[r²SCAN] SrMgAuGe2 [I-4m2]: per-atom electron population of the occupied Au(5d) states = 9.7, normalized first moment of the occupied Au 5d projected density of states about EF = -5.00 eV, per-atom electron population of the occupied Ge(4s) states = 1.6, normalized first moment of the occupied Ge 4s projected density of states about EF = -8.74 eV, per-atom electron population of the occupied Ge(4p) states = 3.6, normalized first moment of the occupied Ge 4p projected density of states about EF = -2.82 eV
[r2SCAN+rVV10] C₁₃H₁₂BrN₃O₄ [Cc]: per-atom electron population of the occupied N(2p) states = 3.0, N 2p-band center vs. VBM (occupied states) = -5.16 eV, per-atom electron population of the occupied Br(4p) states = 5.0, Br 4p-band center vs. VBM (occupied states) = -1.85 eV
[r2SCAN+rVV10] GaSn₂Bi [P4/mmm]: per-atom electron population of the occupied Ga(4s) states = 1.7, normalized first moment of the occupied Ga 4s projected density of states about EF = -4.84 eV, per-atom electron population of the occupied Ga(4p) states = 1.6, normalized first moment of the occupied Ga 4p projected density of states about EF = -4.07 eV, per-atom electron population of the occupied Sn(5s) states = 1.7, normalized first moment of the occupied Sn 5s projected density of states about EF = -6.50 eV
[r²SCAN] TiIrCuZn [I-4m2]: per-atom electron population of the occupied Ti(3d) states = 3.0, normalized first moment of the occupied Ti 3d projected density of states about EF = -2.40 eV, per-atom electron population of the occupied Ir(5d) states = 8.2, normalized first moment of the occupied Ir 5d projected density of states about EF = -3.15 eV, per-atom electron population of the occupied Cu(3d) states = 9.7, normalized first moment of the occupied Cu 3d projected density of states about EF = -3.63 eV
[r2SCAN+U] Co2P3O10 [P-1]: per-atom electron population of the occupied Co(3d) states = 7.0, Co 3d-band center vs. VBM (occupied states) = -3.91 eV, per-atom electron population of the occupied P(3p) states = 1.1, P 3p-band center vs. VBM (occupied states) = -6.52 eV, per-atom electron population of the occupied O(2p) states = 5.0, O 2p-band center vs. VBM (occupied states) = -4.07 eV
[r²SCAN] Nb₆VRh [Pm-3]: per-atom electron population of the occupied Nb(4d) states = 4.2, normalized first moment of the occupied Nb 4d projected density of states about EF = -2.00 eV, per-atom electron population of the occupied V(3d) states = 3.7, normalized first moment of the occupied V 3d projected density of states about EF = -1.37 eV, per-atom electron population of the occupied Rh(4d) states = 8.1, normalized first moment of the occupied Rh 4d projected density of states about EF = -3.14 eV
[r²SCAN] Ti3Co2Sn3 [P-62m]: per-atom electron population of the occupied Ti(3d) states = 3.0, normalized first moment of the occupied Ti 3d projected density of states about EF = -2.06 eV, per-atom electron population of the occupied Co(3d) states = 7.8, normalized first moment of the occupied Co 3d projected density of states about EF = -2.32 eV, per-atom electron population of the occupied Sn(5s) states = 1.4, normalized first moment of the occupied Sn 5s projected density of states about EF = -8.33 eV
[r²SCAN] Zr₄Ta₂Ga₃C₃ [C2/c]: per-atom electron population of the occupied Ga(4p) states = 2.2, normalized first moment of the occupied Ga 4p projected density of states about EF = -2.52 eV, per-atom electron population of the occupied C(2p) states = 3.3, normalized first moment of the occupied C 2p projected density of states about EF = -3.86 eV
[r²SCAN] VMo₂B₂ [P4/mbm]: per-atom electron population of the occupied V(3d) states = 3.8, normalized first moment of the occupied V 3d projected density of states about EF = -2.49 eV, per-atom electron population of the occupied Mo(4d) states = 5.2, normalized first moment of the occupied Mo 4d projected density of states about EF = -3.65 eV, per-atom electron population of the occupied B(2p) states = 2.5, normalized first moment of the occupied B 2p projected density of states about EF = -4.62 eV
[r²SCAN] CrPt₈Ga₂ [C2/m]: per-atom electron population of the occupied Cr(3d) states = 4.9, normalized first moment of the occupied Cr 3d projected density of states about EF = -1.95 eV, per-atom electron population of the occupied Pt(5d) states = 9.0, normalized first moment of the occupied Pt 5d projected density of states about EF = -3.43 eV, per-atom electron population of the occupied Ga(4s) states = 1.1, normalized first moment of the occupied Ga 4s projected density of states about EF = -7.83 eV
[r2SCAN+rVV10] CaLa₂ScTe₄ [P2/m]: per-atom electron population of the occupied La(5d) states = 2.3, per-atom electron population of the occupied La(4f) states = 0.2, normalized first moment of the occupied La 4f projected density of states about EF = -2.17 eV, per-atom electron population of the occupied Sc(3d) states = 1.9, normalized first moment of the occupied Sc 3d projected density of states about EF = -2.60 eV, per-atom electron population of the occupied Te(5s) states = 1.7
[r²SCAN] Co₃PtAl₄ [P4/mmm]: per-atom electron population of the occupied Pt(5d) states = 9.0, normalized first moment of the occupied Pt 5d projected density of states about EF = -4.77 eV, per-atom electron population of the occupied Co(3d) states = 8.1, normalized first moment of the occupied Co 3d projected density of states about EF = -2.11 eV, per-atom electron population of the occupied Al(3p) states = 2.3, normalized first moment of the occupied Al 3p projected density of states about EF = -4.67 eV
[r²SCAN] Fe3Mo5N8 [C2/m]: per-atom electron population of the occupied Fe(3d) states = 6.4, normalized first moment of the occupied Fe 3d projected density of states about EF = -3.38 eV, per-atom electron population of the occupied Mo(4d) states = 4.4, normalized first moment of the occupied Mo 4d projected density of states about EF = -4.49 eV, per-atom electron population of the occupied N(2p) states = 4.1, normalized first moment of the occupied N 2p projected density of states about EF = -5.63 eV
[r2SCAN+U] Ag₃NpF₈ [I4/mmm]: per-atom electron population of the occupied Ag(4d) states = 9.8, normalized first moment of the occupied Ag 4d projected density of states about EF = -1.01 eV, per-atom electron population of the occupied Np(6d) states = 1.2, normalized first moment of the occupied Np 6d projected density of states about EF = -4.91 eV, per-atom electron population of the occupied Np(5f) states = 3.5, normalized first moment of the occupied Np 5f projected density of states about EF = -1.24 eV
[r²SCAN] Sc₆TiSe₈ [Fm-3m]: per-atom electron population of the occupied Sc(3d) states = 1.9, per-atom electron population of the occupied Ti(3d) states = 2.9, normalized first moment of the occupied Ti 3d projected density of states about EF = -1.78 eV, per-atom electron population of the occupied Se(4p) states = 4.8, normalized first moment of the occupied Se 4p projected density of states about EF = -4.70 eV
[r²SCAN] PbZnF6 [R-3]: per-atom electron population of the occupied Pb(6s) states = 0.8, Pb 6s-band center vs. VBM (occupied states) = -6.80 eV, per-atom electron population of the occupied Pb(6p) states = 0.6, Pb 6p-band center vs. VBM (occupied states) = -3.40 eV, per-atom electron population of the occupied Zn(3d) states = 9.9, Zn 3d-band center vs. VBM (occupied states) = -2.47 eV
[r²SCAN] Sc₂CoPtC [P4/mmm]: per-atom electron population of the occupied C(2p) states = 3.6, normalized first moment of the occupied C 2p projected density of states about EF = -3.71 eV
[r²SCAN] germanium nitride (Ge₃N₄) [P31c]: per-atom electron population of the occupied Ge(4s) states = 0.8, Ge 4s-band center vs. VBM (occupied states) = -9.93 eV, per-atom electron population of the occupied Ge(4p) states = 1.2, Ge 4p-band center vs. VBM (occupied states) = -4.72 eV, per-atom electron population of the occupied N(2p) states = 4.4, N 2p-band center vs. VBM (occupied states) = -3.42 eV
[r2SCAN+rVV10] Cs8HI4Br3 [R-3m]: per-atom electron population of the occupied Br(4p) states = 5.8, Br 4p-band center vs. VBM (occupied states) = -2.24 eV
[r2SCAN+rVV10] Rb₃CaSn₂Br₉ [P-3m1]: per-atom electron population of the occupied Rb(4p) states = 6.0, Rb 4p-band center vs. VBM (occupied states) = -11.44 eV, per-atom electron population of the occupied Sn(5s) states = 1.9, Sn 5s-band center vs. VBM (occupied states) = -5.45 eV, per-atom electron population of the occupied Sn(5p) states = 1.5, per-atom electron population of the occupied Br(4p) states = 5.6
[r²SCAN] ScHfRu [Amm2]: per-atom electron population of the occupied Sc(3d) states = 1.8, normalized first moment of the occupied Sc 3d projected density of states about EF = -1.63 eV, per-atom electron population of the occupied Hf(5d) states = 3.0, normalized first moment of the occupied Hf 5d projected density of states about EF = -2.09 eV, per-atom electron population of the occupied Ru(4d) states = 7.4, normalized first moment of the occupied Ru 4d projected density of states about EF = -2.37 eV
[r²SCAN] Pd₄AuSb [C2/m]: per-atom electron population of the occupied Pd(4d) states = 9.4, normalized first moment of the occupied Pd 4d projected density of states about EF = -2.67 eV, per-atom electron population of the occupied Au(5d) states = 9.7, normalized first moment of the occupied Au 5d projected density of states about EF = -4.52 eV, per-atom electron population of the occupied Sb(5s) states = 1.6, normalized first moment of the occupied Sb 5s projected density of states about EF = -10.16 eV
[r²SCAN] Ca2Pd3ZnGa4 [P-4m2]: per-atom electron population of the occupied Pd(4d) states = 9.3, normalized first moment of the occupied Pd 4d projected density of states about EF = -3.52 eV, per-atom electron population of the occupied Zn(3d) states = 9.9, normalized first moment of the occupied Zn 3d projected density of states about EF = -7.59 eV, per-atom electron population of the occupied Ga(4s) states = 1.3, normalized first moment of the occupied Ga 4s projected density of states about EF = -6.51 eV
[r²SCAN] uranium arsenide (UAs) [R-3m]: per-atom electron population of the occupied U(6d) states = 2.4, per-atom electron population of the occupied U(5f) states = 3.0, normalized first moment of the occupied U 5f projected density of states about EF = -0.55 eV, per-atom electron population of the occupied As(4s) states = 1.4, normalized first moment of the occupied As 4s projected density of states about EF = -10.59 eV, per-atom electron population of the occupied As(4p) states = 3.5